MnFeCoNi (I-4m2)
functional: DFT (LDA)
density of electronic states g(E) within roughly 0.2 eV on either side of the Fermi level: 1.256 states/eV per atom
average vF: 2.375 10⁵ m/s
spin polarization near the Fermi level: 33.24 %
max. atomic spin moment ms: 1.870 μB

yttrium scandium platinum antimonide (Y3ScPt4Sb4) (P-43m)
functional: DFT (PBEsol)
cell volume per atom: 22.6 Å3/atom

intermetallic La5IrAu2 (Pbam)
functional: DFT (r2SCAN)
abs. cross section per particle volume (small sphere in water, 400–700 nm): 27 μm²/μm³
abs. cross section per particle volume (small sphere in water, 700–1350 nm): 5.2 μm²/μm³

intermetallic LaRuPd2Ga4 (R-3m)
functional: DFT (r2SCAN)
number of 4d electrons per palladium atom in filled states: 9.2
Pd 4d-band center vs. EF (occupied states): -3.74 eV
number of 4s electrons per gallium atom in filled states: 1.1
Ga 4s-band center vs. EF (occupied states): -6.93 eV
number of 4p electrons per gallium atom in filled states: 2.0
Ga 4p-band center vs. EF (occupied states): -3.48 eV

MnTeO4 (P2/c)
functional: r²SCAN+U
elastic stiffness constant C46: -3.4 GPa

yttrium silicide (Y2Si) (R-3m)
functional: hybrid DFT (HSE06)
calculated VBM–CBM gap: 0.00 eV

Ba2Nb2O7 (Imma)
functional: r²SCAN+rVV10
volumetric mass density: 5.86 g cm⁻³
energy above the convex hull of competing phases: 80 meV atom⁻¹
E_coh: 6.59 eV per atom

β-In0.5Al0.5GaO3/β-AlGa0.5In0.5O3 interface grown on β-AlGa0.5In0.5O3(001)
functional: a dielectric-dependent hybrid + spin-orbit coupling
remark: this method failed a lab check: barrier for holes
VBO (first layer − the second layer): 0.255 eV